Within r2SCAN+D3(BJ), a sheet of WMoSe2Te2 in Cm (1 layer) is found to have an E_vac − E_CBM of 3.86 eV.

the (010) Cs2SrZn2Se4 surface in C2/m (4.2 Å film) was studied in MS0, where its E_vac − E_CBM equals 2.10 eV.

Within HSE06, the (110) cubic magnesium germanide surface (terminated by Mg2Ge over Mg2Ge, from the bulk band edges) is found to have an E_vac − E_CBM of 3.58 eV.

the (110) Sn2OFBr surface in Cmme (7.7 Å film) was studied in r2SCAN+D3(BJ)-ATM, where its E_vac − E_CBM equals 3.22 eV.

Within r2SCAN+rVV10, the (010) surface of Sc(NH3)Br3 in P-1 (ending in Br over Br, from the bulk band edges) is found to have an E_vac − E_CBM of 4.07 eV.

Within r²SCAN, the (10-11) surface of YF3 in P-3c1 (ending in 2 F over F, from the bulk band edges) is found to have an E_vac − E_CBM of 2.08 eV.

Within r²SCAN, the (10-12) wadeite-type Rb2TiSi3O9 surface (terminated by O (out of SiO) over O (out of RbO), O, Rb (out of RbO), O, Si, Si (out of SiO) and Rb, from the bulk band edges) is found to have an E_vac − E_CBM of 2.52 eV.